With MS0, we obtain for Cs$_3$Cu$_2$I (#123) (remark: doubtful: it includes the strain energy of another functional's geometry) a formation energy per atom of -0.23 eV per atom.
With vdW-DF3-opt1, we obtain for Sr$_2$AuCu (#160) a formation energy per atom of -0.41 eV per atom.
Calculations on Sc$_2$Ti$_2$GaGe (#129) ((2,2) superlattice) with optPBE-vdW (remark: doubtful: it includes the strain energy of another functional's geometry) yield a formation energy per atom of -0.58 eV per atom.
Calculations on KNa2AsS4 (I-42m) with r2SCAN+rVV10 yield a formation energy per atom of -0.96 eV per atom.
With r²SCAN, we obtain for Rh$_3$Cu$_7$ (#8) a formation energy per atom of 0.05 eV per atom.
Calculations on Zr2TiC3 (I4/mmm) with r2SCAN+rVV10 yield a formation energy per atom of -0.99 eV per atom.
Calculations on ZrTi$_2$InC (#123) with r²SCAN yield a formation energy per atom of -0.63 eV per atom.
Calculations on BaGa$_2$TiO$_6$ (#160) with r²SCAN yield a formation energy per atom of -2.73 eV per atom.
With r²SCAN, we obtain for orthorhombic CaPbO$_3$ a formation energy per atom of -1.95 eV per atom.
Calculations on Ni$_3$Sn$_2$Pb (#155) with r²SCAN yield a formation energy per atom of -0.11 eV per atom.
With r²SCAN, we obtain for Mg$_4$SSe$_2$Te (#40) a formation energy per atom of -1.38 eV per atom.
Calculations on LaIrO$_5$ (#2) with r²SCAN yield a formation energy per atom of -1.65 eV per atom.
Calculations on SnF4 (Ccce) with r2SCAN+rVV10 yield a formation energy per atom of -2.62 eV per atom. Experimentally, SnF4 (I4/mmm) has a formation enthalpy of -1188 kJ/mol (298.15 K).
With r²SCAN, we obtain for La$_3$Ni$_8$Al (#160) a formation energy per atom of -0.27 eV per atom.
With r²SCAN, we obtain for CsLiCuAgBr$_4$ (#5) a formation energy per atom of -1.24 eV per atom.
With r²SCAN, we obtain for MoPd$_{12}$Al$_3$ (#123) a formation energy per atom of -0.48 eV per atom.
With vdW-DF-C09, we obtain for Au$_2$ZnSiS$_2$Te$_2$ (#5) a formation energy per atom of -0.13 eV per atom.
With r2SCAN+U, we obtain for Lu$_2$CuO$_4$ (#139) a formation energy per atom of -2.97 eV per atom.
Calculations on YRuPdSi$_2$ (#119) with r²SCAN yield a formation energy per atom of -0.96 eV per atom.
Calculations on Pt$_2$PdMn$_3$ (#156) with r2SCAN+rVV10 (remark: not the ground state; doubtful: it includes the strain energy of another functional's geometry) yield a formation energy per atom of -0.25 eV per atom.
Calculations on CdInSbSe (R3m) with r²SCAN yield a formation energy per atom of -0.47 eV per atom.
With HSE06, we obtain for rhombohedral MoB$_2$ a formation energy per atom of -0.47 eV per atom. As measured, MoB2 (phase not stated) has a formation enthalpy of -23 kcal/mol (298 K).
With r2SCAN+rVV10, we obtain for CaAl2Te4 (I422) a formation energy per atom of -0.90 eV per atom.
With optB88-vdW, we obtain for Th$_3$Si$_2$ (#127) a formation energy per atom of -0.63 eV per atom. As measured, it has a formation enthalpy of -284.9 kJ/mol (tetragonal, 298 K).